According to r²SCAN+U+rVV10, KSnVCl6 (P312) has a potassium 3p occupation number per atom of 6.0, a VBM-referenced center of mass of the occupied K 3p partial DOS of -12.86 eV, a tin 5s occupation number per atom of 1.9, a VBM-referenced center of mass of the occupied Sn 5s partial DOS of -4.87 eV, a tin 5p occupation number per atom of 1.3 and a vanadium 3d occupation number per atom of 3.4. At the r2SCAN meta-GGA level, Ra2Au (#58) shows a gold 5d occupation number per atom of 9.8 and an occupied Au 5d band centre relative to E_F of -4.80 eV. According to r2SCAN meta-GGA, Ti3MoRu (#63) has a titanium 3d occupation number per atom of 2.8, an occupied Ti 3d band centre relative to E_F of -1.61 eV, a molybdenum 4d occupation number per atom of 5.6, an occupied Mo 4d band centre relative to E_F of -1.65 eV, a ruthenium 4d occupation number per atom of 7.4 and an occupied Ru 4d band centre relative to E_F of -2.55 eV. According to r2SCAN meta-GGA, La8NiIn3 (#186) has an indium 5s occupation number per atom of 1.2, an occupied In 5s band centre relative to E_F of -5.41 eV, an indium 5p occupation number per atom of 2.2 and an occupied In 5p band centre relative to E_F of -1.40 eV. According to r²SCAN+U, CaCu3Fe2Sb2O12 (#201) has an antimony 5p occupation number per atom of 1.1, a VBM-referenced center of mass of the occupied Sb 5p partial DOS of -5.14 eV, an oxygen 2p occupation number per atom of 5.2 and a VBM-referenced center of mass of the occupied O 2p partial DOS of -2.88 eV. According to r2SCAN meta-GGA, HfCuIn (#63) has a hafnium 5d occupation number per atom of 3.2, an occupied Hf 5d band centre relative to E_F of -2.35 eV, a copper 3d occupation number per atom of 9.7, an occupied Cu 3d band centre relative to E_F of -3.84 eV, an indium 5s occupation number per atom of 1.1 and an occupied In 5s band centre relative to E_F of -6.75 eV. According to r²SCAN+U, Ba4Bi3NiO12 (#229) has a nickel 3d occupation number per atom of 8.1, an occupied Ni 3d band centre relative to E_F of -4.07 eV, an oxygen 2p occupation number per atom of 5.1 and an occupied O 2p band centre relative to E_F of -3.18 eV. At the r2SCAN meta-GGA level, MgCu9In2 (#166) shows a copper 3d occupation number per atom of 9.8, an occupied Cu 3d band centre relative to E_F of -3.09 eV, an indium 5s occupation number per atom of 1.3, an occupied In 5s band centre relative to E_F of -5.70 eV, an indium 5p occupation number per atom of 2.5 and an occupied In 5p band centre relative to E_F of -3.93 eV. At the r²SCAN+rVV10 level, C11H8N3NiS4 (#2) shows a nickel 3d occupation number per atom of 8.6, a VBM-referenced center of mass of the occupied Ni 3d partial DOS of -2.26 eV, a carbon 2p occupation number per atom of 2.5, a VBM-referenced center of mass of the occupied C 2p partial DOS of -5.97 eV, a nitrogen 2p occupation number per atom of 3.3 and a VBM-referenced center of mass of the occupied N 2p partial DOS of -5.12 eV. According to r²SCAN+rVV10, AgPtTe4 (C2/m) has a tellurium 5p occupation number per atom of 4.2 and an occupied Te 5p band centre relative to E_F of -3.46 eV. At the r2SCAN meta-GGA level, Na7O2(PO4) (#72) shows a phosphorus 3p occupation number per atom of 1.1, a VBM-referenced center of mass of the occupied P 3p partial DOS of -6.76 eV, an oxygen 2p occupation number per atom of 5.2 and a VBM-referenced center of mass of the occupied O 2p partial DOS of -3.01 eV. According to r2SCAN meta-GGA, WMoCr2 (#123) has a tungsten 5d occupation number per atom of 4.9, an occupied W 5d band centre relative to E_F of -3.12 eV, a molybdenum 4d occupation number per atom of 5.2, an occupied Mo 4d band centre relative to E_F of -2.99 eV, a chromium 3d occupation number per atom of 5.2 and an occupied Cr 3d band centre relative to E_F of -2.32 eV. According to r²SCAN+rVV10, K4BiH (#63) has a hydrogen 1s occupation number per atom of 1.6 and a VBM-referenced center of mass of the occupied H 1s partial DOS of -2.65 eV. According to r2SCAN meta-GGA, filled skutterudite NdFe4Sb12 has an antimony 5p occupation number per atom of 3.3 and an occupied Sb 5p band centre relative to E_F of -3.25 eV. According to r2SCAN meta-GGA, aluminium (#223) has an aluminum 3p occupation number per atom of 2.0 and an occupied Al 3p band centre relative to E_F of -4.46 eV. According to r2SCAN meta-GGA, YNb6Sn6 (P6/mmm) has an yttrium 4d occupation number per atom of 2.2, an occupied Y 4d band centre relative to E_F of -1.93 eV, a niobium 4d occupation number per atom of 4.3, an occupied Nb 4d band centre relative to E_F of -2.01 eV, a tin 5s occupation number per atom of 1.3 and an occupied Sn 5s band centre relative to E_F of -7.65 eV. According to r2SCAN meta-GGA, HfTiCAs (P63mc) has a hafnium 5d occupation number per atom of 3.0, a titanium 3d occupation number per atom of 2.8, an occupied Ti 3d band centre relative to E_F of -2.48 eV, a carbon 2p occupation number per atom of 3.4, an occupied C 2p band centre relative to E_F of -3.32 eV and an arsenic 4s occupation number per atom of 1.5. At the r2SCAN meta-GGA level, MgPtIn4 (I4/mcm) shows a platinum 5d occupation number per atom of 9.1, an occupied Pt 5d band centre relative to E_F of -3.68 eV, an indium 5s occupation number per atom of 1.2, an occupied In 5s band centre relative to E_F of -5.35 eV, an indium 5p occupation number per atom of 2.1 and an occupied In 5p band centre relative to E_F of -3.37 eV. According to r2SCAN meta-GGA, Sr6Rh2Pd (#162) has a rhodium 4d occupation number per atom of 9.2, an occupied Rh 4d band centre relative to E_F of -1.41 eV, a palladium 4d occupation number per atom of 9.8 and an occupied Pd 4d band centre relative to E_F of -2.61 eV. At the r2SCAN meta-GGA level, YbMg2 (P63/mmc) shows an ytterbium 5d occupation number per atom of 2.2, an occupied Yb 5d band centre relative to E_F of -1.64 eV, an ytterbium 4f occupation number per atom of 13.8 and an occupied Yb 4f band centre relative to E_F of -0.30 eV. At the r2SCAN meta-GGA level, NbNiRuPt (#47) shows a niobium 4d occupation number per atom of 4.1, an occupied Nb 4d band centre relative to E_F of -3.50 eV, a nickel 3d occupation number per atom of 8.7, an occupied Ni 3d band centre relative to E_F of -2.15 eV, a ruthenium 4d occupation number per atom of 7.4 and an occupied Ru 4d band centre relative to E_F of -2.75 eV. At the r2SCAN meta-GGA level, Mg2Zn (#189) shows a zinc 3d occupation number per atom of 10 and an occupied Zn 3d band centre relative to E_F of -7.60 eV. According to r2SCAN meta-GGA, LaCo3Zn2 (#191) has a lanthanum 5d occupation number per atom of 2.8, an occupied La 5d band centre relative to E_F of -2.72 eV, a lanthanum 4f occupation number per atom of 0.2, an occupied La 4f band centre relative to E_F of -1.65 eV, a cobalt 3d occupation number per atom of 7.8 and an occupied Co 3d band centre relative to E_F of -2.32 eV. At the r²SCAN+rVV10 level, C13H4BF10NO2S (#2) shows an oxygen 2p occupation number per atom of 4.8, a VBM-referenced center of mass of the occupied O 2p partial DOS of -3.19 eV, a nitrogen 2p occupation number per atom of 4.2, a VBM-referenced center of mass of the occupied N 2p partial DOS of -5.26 eV, a sulfur 3p occupation number per atom of 1.5 and a VBM-referenced center of mass of the occupied S 3p partial DOS of -6.85 eV.